DFT results

In₄Ga₄(TeO₆)₃(AsO₄)₂ in R3̄
functional: r2SCAN+rVV10
total magnetic moment: 0.00 μB/formula unit

La2TbAg in P4/mmm
functional: hybrid DFT (HSE06)
remark: another spin order may be lower
M_tot per f.u.: 7.95 Bohr magnetons

AgMn₄Se₈ in F4̄3m
functional: DFT (r2SCAN)
total magnetic moment: 13.0 μB per formula unit

LiMnO₂ in I4₁/a
functional: r2SCAN+U
total magnetic moment: 0.00 μB per formula unit

CrCuSi₂Te₆ in R3
functional: DFT (r2SCAN)
remark: another spin order may be lower
magnetic moment per formula unit: 2.03 μB

NiAs-type CrTe
functional: DFT (PBE)
total magnetic moment per formula unit: 3.87 μB

KPb₂BiSe₄ in C2/m
functional: r2SCAN+rVV10
M_tot per f.u.: 0.00 Bohr magnetons

CuGa₄MnSe₈ in R3m
functional: hybrid DFT (HSE06)
remark: another spin order may be lower
net moment: 3.98 μB/formula unit